First-principles data

A15 trichromium silicide, -3.6% (110) biaxial strain by PET-OMat-S (machine-learned potential) -> lowest optical phonon at the zone centre (negative if imaginary) 214.7 cm⁻¹
Ca<sub>3</sub>Ni<sub>2</sub>Zn<sub>9</sub> (#71) by DFT (r2SCAN) (remark: metallic, and in good metals electrons carry most of the heat) -> bulk over shear modulus 2.37, longitudinal sound speed 4.29 km/s, transverse sound speed 2.23 km/s, mean sound speed 2.50 km/s, Debye temperature 287 K, minimum lattice thermal conductivity 0.73 W/(m K)